First-principles data

Mn2FeAu2 (I4/mmm); r2SCAN; magnetic moment per atom 0.00 μB per atom
Fe3PdO (Pm-3m), at the lattice parameters of Fe3PdN; SCAN; magnetic moment per atom 1.68 μB per atom